[DFT (LDA)] antiperovskite La3AlC, compare: mixture: V0 (LDA) = 26.36 Å³/atom, LDA-calculated formation enthalpy ΔHf at 0 K = -0.130 eV per atom
[DFT (LDA)] ScHf3N4 (space group Pm-3m), compare: mixture: V0 (LDA) = 11.04 Å³/atom, LDA-calculated formation enthalpy ΔHf at 0 K = -2.210 eV per atom